{"compound": "MnCoAl2", "space_group": "P4/mmm", "method": "GGA-PBEsol", "electronic mean free path λ at T = 300 K weighted by contribution to the current [nm]": 25, "spin polarisation of the current towards the majority spin [%]": 42}